Computed values

With SevenNet-l3i5 (machine-learned potential), we obtain for SrCaRu2O6 (space group I-42m, no. 121) a unit-cell volume of 243.6 Å³ and a number of atoms in the cell of 20.

Calculations on Sr2HfTiO6 (space group Amm2, no. 38) with MACE-MPA-0 (machine-learned potential) yield a cell volume of 268.7 Å³ and a number of formula units Z of 2.